{"formula": "Hf7Rh6", "sg": "R-3m", "xc": "r2SCAN", "volume of the unit cell (hexagonal axes) [Å³]": 684.3, "number of formula units Z": 3, "volume per atom [Å³]": 17.55}
{"formula": "InGa₂Al₃N₆", "sg": "No. 156", "xc": "PBE", "volume of the unit cell (12 atoms) [Å³]": 142.3}
{"formula": "BeF2", "sg": "I-42d", "xc": "PBEsol", "volume of the unit cell (Z = 4) [Å³]": 158.3}
{"formula": "Y₄AsSb₂Se", "sg": "No. 10", "xc": "LDA", "volume of the unit cell (Z = 1) [Å³]": 201.5}